Calculated properties

Q: What does DFT-r2SCAN give for skutterudite Ge3Ir2S3?
A: The conduction-band Fröhlich electron–phonon coupling constant is 0.840, the electron polaron binding energy is 25 meV, the electron polaron mass is 2.3 mₑ, the Fröhlich α (holes) is 0.234, the binding energy of the hole polaron is 6.8 meV and the polaron-renormalized hole effective mass is 0.21 mₑ.

Q: What does r2SCAN+U give for Ni2O5Sr3 (Immm)?
A: The conduction-band Fröhlich electron–phonon coupling constant is 2.12, the electron polaron binding energy is 122 meV, the electron polaron mass is 1.5 mₑ and the average ħω_LO is 58 meV.

Q: What does DFT-r2SCAN give for NbO5P (Pna21)?
A: The conduction-band Fröhlich electron–phonon coupling constant is 3.84, the electron polaron binding energy is 359 meV and the average ħω_LO is 87 meV.

Task: estimate the DFT-r2SCAN result for Sr3Al3N5 (P-1).
Answer: conduction-band Fröhlich electron–phonon coupling constant 1.37, electron polaron binding energy 74 meV, electron polaron mass 0.44 mₑ, Fröhlich α (holes) 4.00, binding energy of the hole polaron 223 meV and polaron-renormalized hole effective mass 7.8 mₑ

Task: estimate the DFT-r2SCAN result for wurtzite CSi.
Answer: conduction-band Fröhlich electron–phonon coupling constant 0.330, electron polaron binding energy 40 meV, electron polaron mass 0.38 mₑ, Fröhlich α (holes) 0.562, binding energy of the hole polaron 68 meV and polaron-renormalized hole effective mass 1.3 mₑ

Task: estimate the r2SCAN+rVV10 and r2SCAN result for Sr5Ca3Te8 (R-3m).
Answer: conduction-band Fröhlich electron–phonon coupling constant 1.29, electron polaron binding energy 30 meV, electron polaron mass 0.47 mₑ, Fröhlich α (holes) 1.48, binding energy of the hole polaron 35 meV and polaron-renormalized hole effective mass 0.75 mₑ

Q: What does DFT-r2SCAN give for GaInS3 (P61)?
A: The conduction-band Fröhlich electron–phonon coupling constant is 0.795, the electron polaron binding energy is 28 meV, the electron polaron mass is 0.29 mₑ and the average ħω_LO is 35 meV.